DFT results

Crystal	Space group	Case	Theory	Rb RMS thermal displacement per Cartesian direction at 298 K from PBEsol [Å]
cesium rubidium silver antimonide (Cs2Rb3AgSb2)	R-3m, #166	element: Rb	PBEsol, harmonic	0.248